formula  space group  theory  result
Zn6Ir  Fm-3m  r2SCAN  unit cell volume 418.3 Å³; number of formula units Z 4
RuTaN2  P6_3/mmc  PET-OMat-S (machine-learned potential)  unit cell volume (8 atoms) 82.97 Å³; volume per atom 10.37 Å³
Pt2Te3  R-3m  r²SCAN+rVV10  unit cell volume (hexagonal axes, Z = 6) 720.0 Å³
PdBaSiGe2  I4mm  r2SCAN  unit cell volume 210.7 Å³; number of atoms in the cell 10